Calculated properties

We ran r²SCAN+rVV10 on the (001) Hf3CoGe2 surface in Pnma, no. 62 (5.1 Å thin film) and found that its work function φ is 4.24 eV.